| crystal | symmetry | system | method | remark | result |
|---|---|---|---|---|---|
| Ni₅Al₂ | R3̄m, no. 166 | - | EAM (force field) | - | lowest zone-center optical phonon frequency (negative if imaginary) 114.2 1/cm |
| ordered Cd₀.₈₇₅Hg₀.₁₂₅Se | P3m1, no. 156 | - | PBEsol | - | lowest zone-center optical phonon frequency (negative if imaginary) 15.29 1/cm; Tr(κL)/3 at 300 K 2.731 W/m-K; lattice thermal conductivity perpendicular to the c axis at 300 K 3.040 W/m-K; lattice thermal conductivity κL along c at 300 K 2.112 W/m-K; mean phonon thermal conductivity κph at 300 K, excluding phonon-isotope scattering 2.775 W/m-K |
| α-CO | - | - | PET-OMat-S+D3(BJ) (machine-learned potential) | - | lowest zone-center optical phonon frequency (negative if imaginary) 73.85 1/cm |
| CsKH₂I₄ | I422, no. 97 | pressurized to 1.5 GPa | PBEsol | - | lowest zone-center optical phonon frequency (negative if imaginary) 11.64 1/cm |
| CrV₂NbN₄ | I4̄m2, no. 119 | - | PET-OMat-S (machine-learned potential) | - | lowest zone-center optical phonon frequency (negative if imaginary) -152.5 1/cm |
| Zr3S5Se | Cm | on the lattice of Sn3S5Se | rVV10 | - | lowest zone-center optical phonon frequency (negative if imaginary) 58.37 1/cm |
| BiSbOS₂ | P4/nmm, no. 129 | (001)-plane biaxial strain: +3%, cell clamped out of plane | r²SCAN+D3(BJ) | - | lowest zone-center optical phonon frequency (negative if imaginary) -193.4 1/cm |
| NiAl₃ | Pmmm, no. 47 | - | EAM (force field) | doubtful: it relaxed to a cell whose proportions differ from the given one's by over 8% | lowest zone-center optical phonon frequency (negative if imaginary) 114.0 1/cm |
| CdZn₃Se₃Te | Pmm2, no. 25 | uniaxial strain ε = +2.4% along [010] | r2SCAN | - | lowest zone-center optical phonon frequency (negative if imaginary) 46.35 1/cm |
| Cs₂MoCl₄Br₂ | I4/mmm, no. 139 | - | PET-OMat-S (machine-learned potential) | - | lowest zone-center optical phonon frequency (negative if imaginary) 29.36 1/cm |
| Sr₂IrPtIn₄ | Amm2, no. 38 | lattice fixed to that of Sr₂CoIrIn₄ | r2SCAN | - | lowest zone-center optical phonon frequency (negative if imaginary) 71.06 1/cm |
| ZrAuCu4 | F-43m | +0.8% biaxial strain in the (111) plane | PET-MAD-S 1.6 (machine-learned potential) | - | lowest zone-center optical phonon frequency (negative if imaginary) 99.31 1/cm |
| Zr2MoPd | P4/mmm | - | PBEsol | - | lowest zone-center optical phonon frequency (negative if imaginary) 96.92 1/cm; phonon contribution to the basal-plane electrical resistivity at 300 K 22.91 μΩ cm; c-axis resistivity due to electron-phonon scattering at 300 K 23.15 μΩ cm; electron-phonon coupling strength λ 0.430; electron mean free path (EMFP) at 300 K 6.853 nm |
| beta-V₂O₅ | - | +1.2% equibiaxial strain in (001) | r²SCAN+D3(BJ) | - | lowest zone-center optical phonon frequency (negative if imaginary) 93.72 1/cm |
| WPd₂ | Immm, no. 71 | - | HSE06 | - | lowest zone-center optical phonon frequency (negative if imaginary) 119.3 1/cm |
| V₃Al | P4/mmm, no. 123 | - | AM05 | - | lowest zone-center optical phonon frequency (negative if imaginary) 184.3 1/cm |
| Sn₃PbSi₂ | Imm2, no. 44 | lattice fixed to that of Sn₃GeSi₂ | PET-OMAD-S (machine-learned potential) | - | lowest zone-center optical phonon frequency (negative if imaginary) 18.23 1/cm |
| BiCuO₄ | Cmmm, no. 65 | -1% equibiaxial strain in (001) | HSE06 | - | lowest zone-center optical phonon frequency (negative if imaginary) -400.7 1/cm |
| GeO | Pmn2₁, no. 31 | - | r²SCAN+rVV10 | - | lowest zone-center optical phonon frequency (negative if imaginary) 109.2 1/cm; Tr(κL)/3 at 300 K 13.45 W/m-K; mean phonon thermal conductivity κph at 300 K, excluding phonon-isotope scattering 13.84 W/m-K |
| RbK₄CuO₂Te | P4/mmm, no. 123 | lattice fixed to that of RbK₄CuO₂Se | r2SCAN | - | lowest zone-center optical phonon frequency (negative if imaginary) 67.90 1/cm; mean electronic dielectric constant ε∞ 3.258; n∞ (orientational average) 1.805 |
| Ti₂Co₄InAl | P4/mmm, no. 123 | - | MACE-MPA-0 (machine-learned potential) | - | lowest zone-center optical phonon frequency (negative if imaginary) 121.4 1/cm |
| ε-TiO | - | (0001)-plane biaxial strain: +4.5%, cell clamped out of plane | HSE12 | - | lowest zone-center optical phonon frequency (negative if imaginary) 246.8 1/cm |
| 2H-ScCuO₂ | - | uniaxial strain ε = +2% along [0001] | r2SCAN | - | lowest zone-center optical phonon frequency (negative if imaginary) 60.79 1/cm; mean electronic dielectric constant ε∞ 5.498; n∞ (orientational average) 2.345; Δn (ne − no) -0.175 |
| YZrZnCd | I4/mmm, no. 139 | - | HSE12s | - | lowest zone-center optical phonon frequency (negative if imaginary) 68.67 1/cm |